Calculated properties

r2SCAN meta-GGA run on Y2InH2 (space group I4/mmm) finished: phonon-limited resistivity at 300 K along the best direction in r2SCAN = 20.33 μΩ cm, ratio of the highest to the lowest resistivity by direction in r2SCAN = 1.68, phonon-limited resistivity at 77 K by Ziman's formula in r2SCAN = 4.48 μΩ cm, rise of the phonon-limited resistivity with temperature at 300 K in r2SCAN = 0.371 % per K, Drude lifetime of the electrons at 300 K = 14.1 fs, plasma energy in r2SCAN = 3.84 eV
r2SCAN meta-GGA run on tetragonal Al3BaSi (space group #107) finished: phonon-limited resistivity at 300 K along the best direction in r2SCAN = 20.36 μΩ cm, ratio of the highest to the lowest resistivity by direction in r2SCAN = 3.46, phonon-limited resistivity at 77 K by Ziman's formula in r2SCAN = 3.70 μΩ cm, rise of the phonon-limited resistivity with temperature at 300 K in r2SCAN = 0.376 % per K, Drude lifetime of the electrons at 300 K = 9.9 fs, plasma energy in r2SCAN = 4.30 eV
r2SCAN meta-GGA run on AlB2-type NbB2 (space group #191) finished: phonon-limited resistivity at 300 K along the best direction in r2SCAN = 9.90 μΩ cm, ratio of the highest to the lowest resistivity by direction in r2SCAN = 1.01, phonon-limited resistivity at 77 K by Ziman's formula = 0.94 μΩ cm, rise of the phonon-limited resistivity with temperature at 300 K in r2SCAN = 0.44 % per K, Drude lifetime of the electrons at 300 K in r2SCAN = 6.6 fs, plasma energy in r2SCAN = 8.66 eV
r2SCAN meta-GGA run on In2Ni3S2 shandite finished: phonon-limited resistivity at 300 K along the best direction in r2SCAN = 20.58 μΩ cm, ratio of the highest to the lowest resistivity by direction in r2SCAN = 2.27, phonon-limited resistivity at 77 K by Ziman's formula in r2SCAN = 3.79 μΩ cm, rise of the phonon-limited resistivity with temperature at 300 K in r2SCAN = 0.38 % per K, Drude lifetime of the electrons at 300 K = 18.3 fs, plasma energy in r2SCAN = 3.25 eV
r2SCAN meta-GGA run on cubic SnIr2Li (space group #225) finished: phonon-limited resistivity at 300 K along the best direction in r2SCAN = 3.37 μΩ cm, ratio of the highest to the lowest resistivity by direction in r2SCAN = 1, phonon-limited resistivity at 77 K by Ziman's formula in r2SCAN = 0.63 μΩ cm, rise of the phonon-limited resistivity with temperature at 300 K in r2SCAN = 0.36 % per K, Drude lifetime of the electrons at 300 K in r2SCAN = 31.4 fs, plasma energy in r2SCAN = 6.80 eV
r2SCAN meta-GGA run on trigonal Al4ThCaC4 (space group #164) finished: phonon-limited resistivity at 300 K along the best direction in r2SCAN = 42.19 μΩ cm, ratio of the highest to the lowest resistivity by direction in r2SCAN = 45.08, phonon-limited resistivity at 77 K by Ziman's formula in r2SCAN = 8.79 μΩ cm, rise of the phonon-limited resistivity with temperature at 300 K = 0.393 % per K, Drude lifetime of the electrons at 300 K in r2SCAN = 14.3 fs, plasma energy in r2SCAN = 2.34 eV
r2SCAN meta-GGA run on tetragonal Al2Ir3Mg2 (space group #139) finished: phonon-limited resistivity at 300 K along the best direction in r2SCAN = 2.58 μΩ cm, ratio of the highest to the lowest resistivity by direction in r2SCAN = 1.58, phonon-limited resistivity at 77 K by Ziman's formula in r2SCAN = 0.38 μΩ cm, rise of the phonon-limited resistivity with temperature at 300 K in r2SCAN = 0.39 % per K, Drude lifetime of the electrons at 300 K = 63.8 fs, plasma energy in r2SCAN = 5.11 eV
r2SCAN meta-GGA run on LiPtAl2 (space group Fm-3m) finished: phonon-limited resistivity at 300 K along the best direction in r2SCAN = 6.30 μΩ cm, ratio of the highest to the lowest resistivity by direction in r2SCAN = 1, phonon-limited resistivity at 77 K by Ziman's formula in r2SCAN = 0.78 μΩ cm, rise of the phonon-limited resistivity with temperature at 300 K in r2SCAN = 0.40 % per K, Drude lifetime of the electrons at 300 K in r2SCAN = 15.2 fs, plasma energy in r2SCAN = 7.15 eV
r2SCAN meta-GGA run on hexagonal HoB2 (space group #191) finished: phonon-limited resistivity at 300 K along the best direction in r2SCAN = 13.73 μΩ cm, ratio of the highest to the lowest resistivity by direction in r2SCAN = 1.08, phonon-limited resistivity at 77 K by Ziman's formula in r2SCAN = 1.37 μΩ cm, rise of the phonon-limited resistivity with temperature at 300 K = 0.47 % per K, Drude lifetime of the electrons at 300 K in r2SCAN = 11.8 fs, plasma energy in r2SCAN = 5.43 eV
r2SCAN meta-GGA run on tetragonal AlInZnZr (space group #123) finished: phonon-limited resistivity at 300 K along the best direction in r2SCAN = 8.02 μΩ cm
r2SCAN meta-GGA run on tetragonal Cu2Pd5Pr (space group #139) finished: phonon-limited resistivity at 300 K along the best direction in r2SCAN = 9.54 μΩ cm, ratio of the highest to the lowest resistivity by direction in r2SCAN = 1.4, phonon-limited resistivity at 77 K by Ziman's formula in r2SCAN = 2.27 μΩ cm, rise of the phonon-limited resistivity with temperature at 300 K in r2SCAN = 0.349 % per K, Drude lifetime of the electrons at 300 K in r2SCAN = 29.7 fs, plasma energy in r2SCAN = 3.74 eV
r2SCAN meta-GGA run on SrIrSi (space group P4/nmm) finished: phonon-limited resistivity at 300 K along the best direction in r2SCAN = 18.02 μΩ cm, ratio of the highest to the lowest resistivity by direction in r2SCAN = 1.59, phonon-limited resistivity at 77 K by Ziman's formula in r2SCAN = 4.14 μΩ cm, rise of the phonon-limited resistivity with temperature at 300 K in r2SCAN = 0.37 % per K, Drude lifetime of the electrons at 300 K in r2SCAN = 16.3 fs, plasma energy in r2SCAN = 3.54 eV